crystal & symmetry & system & theory & result \\
\hline
CsLa$_{2}$I$_{5}$ & I4/mcm & compare: mixture & PBE against the same mixture & PBE decomposition energy E$_{d}$ (compound minus competing-phase mixture) 40 meV per atom \\
Li$_{3}$CuO$_{2}$(O$_{2}$)$_{2}$ & C2/m & - & PBE & magnetic moment per atom 0.00 μ_B/atom \\
ZrTaC$_{2}$ & P4/mmm & - & PW91 & calculated bandgap 0.00 eV \\
AgCuAl & F-43m & - & r2SCAN & E$_{f}$ 0.13 eV per atom \\